{"compound": "Ni3O8", "space_group": "R-3", "method": "LAK", "remark": "not the ground state", "net moment per formula unit [μB]": 4.00}
{"compound": "Mg14CdZnO16", "space_group": "P4/mmm", "method": "r2SCANh", "magnetic moment [μB per formula unit]": 0.00}